When Sm2Mn3Cu9P7 [P-6] is calculated with r2SCAN (remark: 4f moments left out), the d(log moment)/d(log volume) is 0.44 and the incompressibility K is 117 GPa.
We ran r2SCAN on PrScSi [I4/mmm] (remark: 4f moments left out) and found that its d(log moment)/d(log volume) is 0.13 and its incompressibility K is 70.1 GPa.
We ran r2SCAN on Al2Au8Mn [P-1] and found that its d(log moment)/d(log volume) is 0.18 and its incompressibility K is 122 GPa.
When CoNbRuSc [P4mm] is calculated with r2SCAN, the d(log moment)/d(log volume) is 1.40 and the incompressibility K is 156 GPa.
We ran r2SCAN on BaCrPdAs2 [I-4m2] and found that its d(log moment)/d(log volume) is 0.68 and its incompressibility K is 60.7 GPa.
When CN2Ti8 [C2/m] is calculated with r2SCAN, the d(log moment)/d(log volume) is 13.5 and the incompressibility K is 161 GPa.
We ran r2SCAN on GaNiRuTi [F-43m] and found that its d(log moment)/d(log volume) is 3.38 and its incompressibility K is 200 GPa.
When AuCo2Sc4 [R-3m] is calculated with r2SCAN, the d(log moment)/d(log volume) is 3.38 and the incompressibility K is 82.6 GPa.
We ran r2SCAN on Co6LaZn6 [Immm] and found that its d(log moment)/d(log volume) is 0.76 and its incompressibility K is 117 GPa.
When Ti3Ni2Ga4 [C2/m] is calculated with r2SCAN, the d(log moment)/d(log volume) is 3.98 and the incompressibility K is 137 GPa.
We ran r2SCAN on Ba2MgSbO6 [Fm-3m] and found that its d(log moment)/d(log volume) is 0.22.
When MnRh4ZnGa2 [P4/mmm] is calculated with r2SCAN, the d(log moment)/d(log volume) is 0.44 and the incompressibility K is 203 GPa.